According to r2SCAN, monoclinic PbPrO2Cl [P21/m] has a field gradient Vzz (Pb) of -19.6 ×10²¹ V/m², a field gradient's asymmetry (Pb) of 0.14, a field gradient Vzz (Cl) of -0.92 ×10²¹ V/m², a field gradient's asymmetry (Cl) of 0.80, a quadrupole coupling size (Cl) of 1.82 MHz and a highest NQR line (Cl) of 1.00 MHz.

According to r2SCAN, Ca3Zn4Sn2 [C2/m] has a field gradient Vzz (Sn) of 4.03 ×10²¹ V/m² and a field gradient's asymmetry (Sn) of 0.25.

At the r2SCAN level, tetragonal HfZr2TiN [P4/mmm] shows a field gradient Vzz (Hf) of 8.97 ×10²¹ V/m², a field gradient's asymmetry (Hf) of 0.00, a quadrupole coupling size (Hf) of 731 MHz, a highest NQR line (Hf) of 157 MHz, a field gradient Vzz (Zr) of -12.3 ×10²¹ V/m² and a field gradient's asymmetry (Zr) of 0.22.

At the r2SCAN level, tetragonal TiMnGa5 [P4/mmm] shows a field gradient Vzz (Ti) of -0.38 ×10²¹ V/m², a field gradient's asymmetry (Ti) of 0.00, a quadrupole coupling size (Ti) of 2.28 MHz, a highest NQR line (Ti) of 0.488 MHz, a field gradient Vzz (Mn) of -0.91 ×10²¹ V/m² and a field gradient's asymmetry (Mn) of 0.00.